Calculated properties

[optB88-vdW] AlBN2 in No. 160: unit cell volume (hexagonal axes) = 99.91 Å³, number of formula units Z = 3
[GGA-PBEsol] NiAs-type AuSn: unit cell volume (4 atoms) = 90.17 Å³
[r2SCAN+rVV10] KMnSb in No. 129: unit cell volume (Z = 2) = 173.6 Å³
[GGA-PBEsol] Pb5Ge4Si7 in No. 6: unit cell volume = 410.0 Å³, number of formula units Z = 1
[GGA-PBEsol] Bi8S9O3 in No. 1: unit cell volume = 473.7 Å³, number of atoms in the cell = 20
[GGA-PBEsol] TiNbCN in P4/mmm: unit cell volume (Z = 1) = 40.74 Å³
[WC] In2GaAs3 in No. 44: unit cell volume (12 atoms) = 316.2 Å³
[r²SCAN] TlAlSiO4 in No. 173: unit cell volume (Z = 2) = 210.8 Å³
[MACE-MPA-0 (machine-learned potential)] Hf2NbTi3C6 in No. 12: unit cell volume (24 atoms) = 269.4 Å³
[r2SCAN+U+rVV10] manganese(III) phosphate (MnPO4) in No. 14: unit cell volume = 265.4 Å³, number of atoms in the cell = 24
[GGA-PBE] ScBeSi2 in No. 129: unit cell volume (8 atoms) = 116.8 Å³
[GGA-PBE] SnGeSi2O8 in Cmm2: unit cell volume (24 atoms) = 230.1 Å³, volume per atom = 9.589 Å³
[GFN1-xTB (tight binding)] LiAg3I4 in No. 121: unit cell volume = 551.1 Å³, number of atoms in the cell = 16
[GGA-PBEsol] NaBaSb in No. 216: unit cell volume = 478.6 Å³, number of formula units Z = 4
[HSE] Cd2Zn4(NH2)3F9 in No. 31: unit cell volume (48 atoms) = 610.1 Å³
[PET-OMAD-S (machine-learned potential)] TiRuGe in No. 194: unit cell volume = 85.48 Å³, number of formula units Z = 2
[r²SCAN] KSbO2 in C2/c: unit cell volume (16 atoms) = 301.4 Å³, volume per atom = 18.84 Å³
[vdW-DF-cx] A15 Nb3Au: unit cell volume = 139.9 Å³, number of formula units Z = 2
[r²SCAN] BiMnO(AsO4) in P-1: unit cell volume (16 atoms) = 221.6 Å³
[r²SCAN] Cs6Rb2Au2O in No. 12: unit cell volume = 1429 Å³, number of atoms in the cell = 22
[PET-OMat-S (machine-learned potential)] USAs in No. 129: unit cell volume = 119.8 Å³, number of atoms in the cell = 6, volume per atom = 19.97 Å³
[r2SCAN+SOC] AuAg3In2 in No. 38: unit cell volume = 226.5 Å³, number of atoms in the cell = 12
[GGA-PBE] Mo3Ni2C in P4132: unit cell volume (Z = 4) = 297.8 Å³
[MACE-MPA-0 (machine-learned potential)] Sc3InO in Pmmm: unit cell volume (Z = 1) = 91.31 Å³
[WC] NbWC2 in No. 187: unit cell volume = 86.84 Å³, number of atoms in the cell = 8
[r2SCAN+U] Sr3LaCo2Ta2O12 in Pm: unit cell volume = 504.8 Å³, number of formula units Z = 2, volume per atom = 12.62 Å³
[r2SCAN+rVV10] Mg3Ga2Sb2TeSe2 in No. 44: unit cell volume (20 atoms) = 572.6 Å³
[rev-vdW-DF2] CaGeTe2 in C2/m: unit cell volume (8 atoms) = 243.5 Å³
[PET-OMAD-S (machine-learned potential)] ScGaN2 in No. 12: unit cell volume = 165.8 Å³, number of formula units Z = 4, volume per atom = 10.36 Å³
[PBE+D4] Cd2Zn2S3Se in P3m1: unit cell volume (8 atoms) = 184.9 Å³
[GGA-PBEsol] Pb2Cd3SnS6 in P3m1: unit cell volume (Z = 1) = 266.9 Å³
[r2SCAN+rVV10] Li6Ca5In4Cl20 in No. 147: unit cell volume = 907.2 Å³, number of atoms in the cell = 35, volume per atom = 25.92 Å³